DFT results

crystal; space group; functional; density of states within about 0.2 eV of the Fermi level [states/eV per atom]
Nb4W5Ta; P4/mmm; r2SCAN; 0.671